Computed values

* ordered Y$_{2}$Sn$_{0.5}$Ge$_{0.5}$N (P-6m2, hexagonal): DFT-r2SCAN elastic stiffness constant C$_{11}$ 176 GPa, elastic stiffness constant C$_{12}$ 57.2 GPa, elastic stiffness constant C$_{13}$ 69.0 GPa, elastic stiffness constant C$_{33}$ 200 GPa, elastic stiffness constant C$_{44}$ 67.6 GPa
* BaAu2Bi2 (I4/mmm): r2SCAN+rVV10 elastic stiffness constant C$_{11}$ 76.0 GPa, elastic stiffness constant C$_{12}$ 63.5 GPa, elastic stiffness constant C$_{13}$ 55.4 GPa, elastic stiffness constant C$_{33}$ 78.2 GPa, elastic stiffness constant C$_{44}$ 15.2 GPa, elastic stiffness constant C$_{66}$ 31.1 GPa
* Ni$_{3}$O$_{4}$ (Cmmm, orthorhombic): r2SCAN+U elastic stiffness constant C$_{44}$ 88.0 GPa, elastic stiffness constant C$_{55}$ 87.7 GPa, elastic stiffness constant C$_{66}$ 91.4 GPa
* LaBS3 (Pna21): DFT-r2SCAN elastic stiffness constant C$_{11}$ 59.1 GPa, elastic stiffness constant C$_{12}$ 47.8 GPa, elastic stiffness constant C$_{13}$ 45.6 GPa, elastic stiffness constant C$_{22}$ 96.2 GPa, elastic stiffness constant C$_{23}$ 37.0 GPa, elastic stiffness constant C$_{33}$ 93.1 GPa
* Y2Rh2Zn3 (C2/m): DFT-r2SCAN elastic stiffness constant C$_{46}$ 0.1 GPa
* Ca2Pt2Zn3 (C2/m): DFT-r2SCAN elastic stiffness constant C$_{46}$ 1.9 GPa
* Y$_{4}$SnAsSe$_{2}$ (P2/m, monoclinic): r2SCAN+rVV10 elastic stiffness constant C$_{46}$ 19.7 GPa
* Na$_{2}$Sn$_{2}$S$_{3}$ (Cm, monoclinic): r2SCAN+rVV10 elastic stiffness constant C$_{11}$ 51.4 GPa, elastic stiffness constant C$_{12}$ 15.8 GPa, elastic stiffness constant C$_{13}$ 16.1 GPa, elastic stiffness constant C$_{22}$ 55.6 GPa, elastic stiffness constant C$_{23}$ 13.6 GPa, elastic stiffness constant C$_{33}$ 37.7 GPa
* Y$_{2}$MnPdO$_{6}$ (P2$_{1}$/c, monoclinic): r2SCAN+U elastic stiffness constant C$_{46}$ -3.6 GPa
* Zr$_{2}$RhAl$_{3}$ (R-3m, rhombohedral): DFT-r2SCAN elastic stiffness constant C$_{11}$ 256 GPa, elastic stiffness constant C$_{12}$ 74.7 GPa, elastic stiffness constant C$_{13}$ 89.3 GPa, elastic stiffness constant C$_{33}$ 276 GPa, elastic stiffness constant C$_{44}$ 91.1 GPa, elastic stiffness constant C$_{14}$ 1.5 GPa
* KCr(C$_{2}$O$_{4}$)$_{2}$·2H$_{2}$O (C2/m, monoclinic): r2SCAN+U elastic stiffness constant C$_{11}$ 34.0 GPa, elastic stiffness constant C$_{12}$ 17.6 GPa, elastic stiffness constant C$_{13}$ 14.4 GPa, elastic stiffness constant C$_{22}$ 56.1 GPa, elastic stiffness constant C$_{23}$ 11.8 GPa, elastic stiffness constant C$_{33}$ 47.9 GPa
* V$_{3}$ZnN (Cmcm, orthorhombic): DFT-r2SCAN elastic stiffness constant C$_{11}$ 277 GPa, elastic stiffness constant C$_{12}$ 111 GPa, elastic stiffness constant C$_{13}$ 109 GPa, elastic stiffness constant C$_{22}$ 310 GPa, elastic stiffness constant C$_{23}$ 90.4 GPa, elastic stiffness constant C$_{33}$ 306 GPa
* Nb$_{2}$Fe$_{3}$Zn (P6$_{3}$/mmc, hexagonal): DFT-r2SCAN elastic stiffness constant C$_{11}$ 307 GPa, elastic stiffness constant C$_{12}$ 99.4 GPa, elastic stiffness constant C$_{13}$ 90.6 GPa, elastic stiffness constant C$_{33}$ 327 GPa, elastic stiffness constant C$_{44}$ 44.1 GPa
* Ba6As2PN (P21/c): r2SCAN+rVV10 elastic stiffness constant C$_{11}$ 44.5 GPa, elastic stiffness constant C$_{12}$ 29.4 GPa, elastic stiffness constant C$_{13}$ 27.8 GPa, elastic stiffness constant C$_{22}$ 62.5 GPa, elastic stiffness constant C$_{23}$ 24.3 GPa, elastic stiffness constant C$_{33}$ 48.7 GPa
* Y3RuB7 (Cmcm): DFT-r2SCAN elastic stiffness constant C$_{44}$ 161 GPa, elastic stiffness constant C$_{55}$ 165 GPa, elastic stiffness constant C$_{66}$ 151 GPa
* Sc3Ir4Zn (R-3m): DFT-r2SCAN elastic stiffness constant C$_{11}$ 301 GPa, elastic stiffness constant C$_{12}$ 135 GPa, elastic stiffness constant C$_{13}$ 125 GPa, elastic stiffness constant C$_{33}$ 309 GPa, elastic stiffness constant C$_{44}$ 70.3 GPa, elastic stiffness constant C$_{14}$ -13.3 GPa
* Ba$_{3}$Ag$_{4}$Ge$_{2}$ (C2/m, monoclinic): DFT-r2SCAN elastic stiffness constant C$_{11}$ 64.8 GPa, elastic stiffness constant C$_{12}$ 29.6 GPa, elastic stiffness constant C$_{13}$ 26.6 GPa, elastic stiffness constant C$_{22}$ 80.8 GPa, elastic stiffness constant C$_{23}$ 30.7 GPa, elastic stiffness constant C$_{33}$ 68.3 GPa
* BaMn$_{2}$AsN$_{2}$ (P-1, triclinic): DFT-r2SCAN elastic stiffness constant C$_{44}$ 18.3 GPa, elastic stiffness constant C$_{55}$ 17.6 GPa, elastic stiffness constant C$_{66}$ 15.8 GPa, elastic stiffness constant C$_{14}$ -6.1 GPa, elastic stiffness constant C$_{15}$ 12.6 GPa, elastic stiffness constant C$_{16}$ 9.7 GPa
* NbFeRuPt (Pmmm, orthorhombic): DFT-r2SCAN elastic stiffness constant C$_{44}$ 151 GPa, elastic stiffness constant C$_{55}$ 137 GPa, elastic stiffness constant C$_{66}$ 141 GPa
* Ba$_{6}$TeS$_{4}$ (Cmcm, orthorhombic): r2SCAN+rVV10 elastic stiffness constant C$_{11}$ 66.5 GPa, elastic stiffness constant C$_{12}$ 29.4 GPa, elastic stiffness constant C$_{13}$ 22.1 GPa, elastic stiffness constant C$_{22}$ 52.6 GPa, elastic stiffness constant C$_{23}$ 26.4 GPa, elastic stiffness constant C$_{33}$ 55.9 GPa
* VGaAl$_{2}$ (I-4m2, tetragonal): DFT-r2SCAN elastic stiffness constant C$_{11}$ 252 GPa, elastic stiffness constant C$_{12}$ 97.0 GPa, elastic stiffness constant C$_{13}$ 54.3 GPa, elastic stiffness constant C$_{33}$ 281 GPa, elastic stiffness constant C$_{44}$ 107 GPa, elastic stiffness constant C$_{66}$ 136 GPa
* Mg$_{2}$NiGa (P6$_{3}$/mmc, hexagonal): DFT-r2SCAN elastic stiffness constant C$_{11}$ 158 GPa, elastic stiffness constant C$_{12}$ 71.8 GPa, elastic stiffness constant C$_{13}$ 40.5 GPa, elastic stiffness constant C$_{33}$ 95.9 GPa, elastic stiffness constant C$_{44}$ 58.1 GPa
* C$_{12}$H$_{8}$FeN$_{10}$ (C2/m, monoclinic): r2SCAN+rVV10 elastic stiffness constant C$_{11}$ 24.8 GPa, elastic stiffness constant C$_{12}$ 7.3 GPa, elastic stiffness constant C$_{13}$ 15.2 GPa, elastic stiffness constant C$_{22}$ 58.6 GPa, elastic stiffness constant C$_{23}$ 17.9 GPa, elastic stiffness constant C$_{33}$ 40.0 GPa
* BaSr$_{2}$Te$_{3}$ (P-3m1, trigonal): r2SCAN+rVV10 elastic stiffness constant C$_{11}$ 61.7 GPa, elastic stiffness constant C$_{12}$ 17.9 GPa, elastic stiffness constant C$_{13}$ 25.5 GPa, elastic stiffness constant C$_{33}$ 55.0 GPa, elastic stiffness constant C$_{44}$ 29.9 GPa, elastic stiffness constant C$_{14}$ 10.8 GPa
* C$_{27}$H$_{18}$Br$_{2}$ (C2, monoclinic): r2SCAN+rVV10 elastic stiffness constant C$_{46}$ 0.6 GPa
* Y$_{2}$Cu$_{5}$Zn$_{5}$ (Pmmm, orthorhombic): DFT-r2SCAN elastic stiffness constant C$_{11}$ 191 GPa, elastic stiffness constant C$_{12}$ 72.1 GPa, elastic stiffness constant C$_{13}$ 79.2 GPa, elastic stiffness constant C$_{22}$ 169 GPa, elastic stiffness constant C$_{23}$ 70.7 GPa, elastic stiffness constant C$_{33}$ 166 GPa
* LaAl4 (I4/mmm): DFT-r2SCAN elastic stiffness constant C$_{11}$ 95.2 GPa, elastic stiffness constant C$_{12}$ 54.9 GPa, elastic stiffness constant C$_{13}$ 62.2 GPa, elastic stiffness constant C$_{33}$ 112 GPa, elastic stiffness constant C$_{44}$ 33.7 GPa, elastic stiffness constant C$_{66}$ 43.2 GPa
* Zr$_{2}$ON$_{2}$ (P1, triclinic): DFT-r2SCAN elastic stiffness constant C$_{11}$ 348 GPa, elastic stiffness constant C$_{12}$ 140 GPa, elastic stiffness constant C$_{13}$ 147 GPa, elastic stiffness constant C$_{22}$ 339 GPa, elastic stiffness constant C$_{23}$ 150 GPa, elastic stiffness constant C$_{33}$ 352 GPa
* Fe$_{6}$Ge$_{2}$Si (P-62m, hexagonal): DFT-r2SCAN elastic stiffness constant C$_{11}$ 272 GPa, elastic stiffness constant C$_{12}$ 150 GPa, elastic stiffness constant C$_{13}$ 137 GPa, elastic stiffness constant C$_{33}$ 203 GPa, elastic stiffness constant C$_{44}$ 91.8 GPa
* Ba$_{2}$InGaS$_{5}$ (Cmc2$_{1}$, orthorhombic): r2SCAN+rVV10 elastic stiffness constant C$_{44}$ 19.3 GPa, elastic stiffness constant C$_{55}$ 35.6 GPa, elastic stiffness constant C$_{66}$ 29.8 GPa
* Ti2VSe4 (Cm): DFT-r2SCAN elastic stiffness constant C$_{11}$ 123 GPa, elastic stiffness constant C$_{12}$ 36.2 GPa, elastic stiffness constant C$_{13}$ 37.8 GPa, elastic stiffness constant C$_{22}$ 115 GPa, elastic stiffness constant C$_{23}$ 42.0 GPa, elastic stiffness constant C$_{33}$ 130 GPa
* Nb$_{4}$CS$_{5}$ (C2/m, monoclinic): DFT-r2SCAN elastic stiffness constant C$_{11}$ 176 GPa, elastic stiffness constant C$_{12}$ 28.1 GPa, elastic stiffness constant C$_{13}$ 26.7 GPa, elastic stiffness constant C$_{22}$ 231 GPa, elastic stiffness constant C$_{23}$ 64.8 GPa, elastic stiffness constant C$_{33}$ 177 GPa